With r²SCAN+rVV10 with HSE06 band edges, we obtain for I incorporated on the Se sublattice (I<sub>Se</sub>) in triclinic indium selenide (InSe<sub>3</sub>) (P1) (Wyckoff site 1a, (x, y, z) = (0.56, 0.9, 0.86), atomic chemical potentials minimizing the defect formation energy) a defect formation energy ΔH<sub>D</sub>,q (q = +1, E<sub>F</sub> = E<sub>V</sub>) of 1.03 eV, a defect formation energy ΔH<sub>D</sub>,q (q = 0, E<sub>F</sub> = E<sub>V</sub>) of 2.12 eV and a defect formation energy ΔH<sub>D</sub>,q (q = -1, E<sub>F</sub> = E<sub>V</sub>) of 2.84 eV. Calculations on tetragonal yttrium copper silver silicide (YCuAgSi<sub>2</sub>) (I-4m2) with r2SCAN meta-GGA yield a principal EFG component V<sub>zz</sub> at the Y site of 1.92 ×10²¹ V/m², a η<sub>Q</sub>(Y) of 0.00, a principal EFG component V<sub>zz</sub> at the Cu site of -1.25 ×10²¹ V/m², a η<sub>Q</sub>(Cu) of 0.00, a magnitude of e²qQ/h at the Cu site of 6.66 MHz and a highest Cu NQR frequency of 3.33 MHz.